Computed values

compound & symmetry & case & method & result \\
\hline
AgCo$_4$Ti$_5$ & P4/mmm, tetragonal & +1% uniaxial deformation along [110] & PBEsol+DMFT & largest persistent d-electron local moment in the paramagnet 0.421 μB; max. instantaneous d moment 1.687 μB; ratio of the quasiparticle effective mass to the band mass 1.514 \\
Mn5B2 & C2/c & - & PBEsol+DMFT & largest persistent d-electron local moment in the paramagnet 0.865 μB; max. instantaneous d moment 2.168 μB; ratio of the quasiparticle effective mass to the band mass 1.832 \\
SrIrNiBiSb & P4/nmm & - & PBEsol+DMFT & largest persistent d-electron local moment in the paramagnet 0.052 μB; max. instantaneous d moment 0.907 μB; ratio of the quasiparticle effective mass to the band mass 1.067 \\
AuCoOSr$_2$ & P4/mmm, tetragonal & - & PBEsol+DMFT & largest persistent d-electron local moment in the paramagnet 1.183 μB; max. instantaneous d moment 1.553 μB \\
PdSe5 & C2/m & - & PBEsol+DMFT & largest persistent d-electron local moment in the paramagnet 0.000 μB; max. instantaneous d moment 0.847 μB \\
FeMn$_5$ & Cmmm, orthorhombic & - & PBEsol+DMFT & largest persistent d-electron local moment in the paramagnet 0.754 μB; max. instantaneous d moment 2.180 μB; ratio of the quasiparticle effective mass to the band mass 1.908 \\
Ti3Ni & Pm-3n & - & PBEsol+DMFT & largest persistent d-electron local moment in the paramagnet 0.244 μB; max. instantaneous d moment 1.663 μB; ratio of the quasiparticle effective mass to the band mass 1.257 \\
CuNb$_2$Sb$_3$ & P$\bar{4}$m2, tetragonal & +1.5% [001] uniaxial strain, lateral dimensions fixed & PBEsol+DMFT & largest persistent d-electron local moment in the paramagnet 0.193 μB; max. instantaneous d moment 1.770 μB; ratio of the quasiparticle effective mass to the band mass 1.138 \\
Al$_2$FeMn & - & slab cut parallel to the (110) plane, ca. 8 Å thick, outermost aluminum exchanged for titanium & PBEsol+DMFT & largest persistent d-electron local moment in the paramagnet 2.166 μB; max. instantaneous d moment 2.748 μB \\
Co$_8$SnTa$_3$ & R3m, rhombohedral & - & PBEsol+DMFT & largest persistent d-electron local moment in the paramagnet 0.303 μB; max. instantaneous d moment 1.476 μB; ratio of the quasiparticle effective mass to the band mass 1.444 \\
C$_4$MoTaZr$_2$ & P2/m, monoclinic & - & PBEsol+DMFT & largest persistent d-electron local moment in the paramagnet 0.131 μB; max. instantaneous d moment 1.744 μB; ratio of the quasiparticle effective mass to the band mass 1.058 \\
ordered FeGa$_{0.25}$Al$_{0.75}$ & Pmmm, orthorhombic & - & PBEsol+DMFT & largest persistent d-electron local moment in the paramagnet 0.745 μB; max. instantaneous d moment 1.801 μB \\
Ni$_7$Si & Fm$\bar{3}$m, cubic & -2.4% uniaxial deformation along [111] & PBEsol+DMFT & largest persistent d-electron local moment in the paramagnet 0.256 μB; max. instantaneous d moment 1.041 μB; ratio of the quasiparticle effective mass to the band mass 1.821 \\
InOTi$_3$ & Cmcm, orthorhombic & - & PBEsol+DMFT & largest persistent d-electron local moment in the paramagnet 0.246 μB; max. instantaneous d moment 1.651 μB; ratio of the quasiparticle effective mass to the band mass 1.311 \\
MgRuO4 & I41/a & - & PBEsol+DMFT & largest persistent d-electron local moment in the paramagnet 1.155 μB; max. instantaneous d moment 1.911 μB \\
Rh6CuNiAl4 & I4/mmm & +2.4% biaxial strain in the (001) plane & PBEsol+DMFT & largest persistent d-electron local moment in the paramagnet 0.809 μB; max. instantaneous d moment 1.156 μB \\
Ni3O8 & R-3 & - & PBEsol+DMFT & largest persistent d-electron local moment in the paramagnet 1.265 μB; max. instantaneous d moment 1.612 μB; ratio of the quasiparticle effective mass to the band mass 5.618 \\
Al$_3$Mn$_2$Ru & P4/mmm, tetragonal & - & PBEsol+DMFT & largest persistent d-electron local moment in the paramagnet 2.615 μB; max. instantaneous d moment 2.981 μB \\
Cu$_2$FeS$_4$Sn & P$\bar{4}$2m, tetragonal & - & PBEsol+DMFT & largest persistent d-electron local moment in the paramagnet 3.205 μB; max. instantaneous d moment 3.288 μB \\
CrVCo4Al2 & R-3m & - & PBEsol+DMFT & largest persistent d-electron local moment in the paramagnet 2.781 μB; max. instantaneous d moment 3.190 μB \\
C$_4$HfNbTaTi & P$\bar{1}$, triclinic & (100) biaxial strain, ε = -2.4% & PBEsol+DMFT & largest persistent d-electron local moment in the paramagnet 0.070 μB; max. instantaneous d moment 1.650 μB; ratio of the quasiparticle effective mass to the band mass 1.034 \\
Ga$_2$MgPd$_5$ & I4/mmm, tetragonal & - & PBEsol+DMFT & largest persistent d-electron local moment in the paramagnet 0.013 μB; max. instantaneous d moment 0.649 μB; ratio of the quasiparticle effective mass to the band mass 1.012 \\
NiCuAl & Imma & - & PBEsol+DMFT & largest persistent d-electron local moment in the paramagnet 0.086 μB; max. instantaneous d moment 0.991 μB; ratio of the quasiparticle effective mass to the band mass 1.338 \\
BiCu$_3$O$_4$ & Pm$\bar{3}$n, cubic & - & PBEsol+DMFT & largest persistent d-electron local moment in the paramagnet 0.181 μB; max. instantaneous d moment 0.657 μB \\
KPdF6 & R-3m & -3.6% uniaxial strain along [1-100] & PBEsol+DMFT & largest persistent d-electron local moment in the paramagnet 0.738 μB; max. instantaneous d moment 1.389 μB \\
FeO$_4$P & C2, monoclinic & - & PBEsol+DMFT & largest persistent d-electron local moment in the paramagnet 4.704 μB; max. instantaneous d moment 4.731 μB \\
Ru2Ni3Ag & P4/mmm & - & PBEsol+DMFT & largest persistent d-electron local moment in the paramagnet 0.229 μB; max. instantaneous d moment 1.585 μB; ratio of the quasiparticle effective mass to the band mass 1.474 \\
L12 MnPt$_3$ & - & Ir dopant on a Pt site, 16.7% Ir doping & PBEsol+DMFT & largest persistent d-electron local moment in the paramagnet 3.774 μB; max. instantaneous d moment 3.913 μB \\
CaCo$_4$LaP$_4$ & P4/mmm, tetragonal & - & PBEsol+DMFT & largest persistent d-electron local moment in the paramagnet 0.346 μB; max. instantaneous d moment 1.398 μB; ratio of the quasiparticle effective mass to the band mass 1.585 \\
Mo$_2$N & P$\bar{3}$1m, trigonal & - & PBEsol+DMFT & largest persistent d-electron local moment in the paramagnet 0.078 μB; max. instantaneous d moment 1.754 μB; ratio of the quasiparticle effective mass to the band mass 1.133 \\
Ba$_3$O$_9$Rh$_2$Sr & P$\bar{3}$m1, trigonal & - & PBEsol+DMFT & largest persistent d-electron local moment in the paramagnet 1.167 μB; max. instantaneous d moment 1.788 μB \\
Mo$_2$S$_7$TeTi$_2$ & P3m1, trigonal & - & PBEsol+DMFT & largest persistent d-electron local moment in the paramagnet 0.307 μB; max. instantaneous d moment 1.738 μB \\